DFT results

crystal	space group	functional	remark	directionally averaged hole effective mass (harmonic mean) [m_0]
SrSbO2Cl	P2_1/m	SCAN+rVV10	-	1.414
In2Al3As2Sb3	R3m	r2SCAN meta-GGA	-	0.151
Cs2CuAuC4	P4/mmm	BEEF-vdW	doubtful	0.955
RaMgAsH	P3m1	r2SCAN meta-GGA	-	0.868